DFT results

| Crystal | Space group | Functional | Remark | Result |
|---|---|---|---|---|
| LaRuF7 (lanthanum ruthenium fluoride) | P-1 | r2SCAN+rVV10 | - | conventional cell volume 246.6 Å³; number of atoms in the cell 18; volume per atom 13.70 Å³ |
| Nb-Cr-Ru compound Nb5Cr4Ru | P4/mmm | DFT-r2SCAN | - | conventional cell volume 150.5 Å³; number of formula units Z 1 |
| Co-Al compound Co2Al5 | P63/mmc | EAM (force field) | - | conventional cell volume (Z = 4) 376.4 Å³ |
| Ba4AgAs (barium silver arsenide) | P2/m | DFT-r2SCAN | - | conventional cell volume 314.3 Å³; number of formula units Z 1 |
| Ge5TeSe4 | C2/m | DFT-r2SCAN | - | conventional cell volume (20 atoms) 463.0 Å³ |
| LiScS2 (lithium scandium sulfide) | P-6m2 | DFT-PBEsol | doubtful | conventional cell volume (Z = 1) 81.73 Å³; volume per atom 20.43 Å³ |
| LaCrCl3F3 | Fmm2 | DFT-PBEsol | - | conventional cell volume (32 atoms) 778.7 Å³ |
| CaLaMg2Ge2 | P-3m1 | DFT-r2SCAN | - | conventional cell volume (Z = 1) 142.5 Å³ |
| Nb2WPt | Immm | SG4 | - | conventional cell volume 131.7 Å³; number of formula units Z 2 |
| Mo-Nb-Co compound MoNbCo6 | P-6m2 | DFT-PBEsol | - | conventional cell volume (8 atoms) 90.03 Å³ |
| Cd2ZnS3 (cadmium zinc sulfide) | Imm2 | DFT (LDA) | - | conventional cell volume 268.0 Å³; number of atoms in the cell 12 |
| HfNi15Si4 (hafnium nickel silicide) | P4/mmm | DFT-r2SCAN | - | conventional cell volume (Z = 1) 216.8 Å³ |